DFT results

Task: estimate the r2SCAN meta-GGA result for the Ti2GaSi3 (113) surface in No. 38.
Answer: r2SCAN-calculated oxygen adsorption energy ΔE_O -1.81 eV

Task: estimate the r2SCAN meta-GGA result for the La3Cu4Ge4 (114) surface in No. 71 (slab: large).
Answer: r2SCAN-calculated oxygen adsorption energy ΔE_O -2.20 eV